Within DFT-r2SCAN, CaFe2Si2 (I4/mmm) (-2% uniaxial strain along [001]) (remark: doubtful) is found to have an element-resolved orbital moment for the most magnetic element of 0.055 μ_B, an elastic strain energy of 3.023 meV per atom and a uniaxial stress σ (positive in tension) of -3.107 GPa.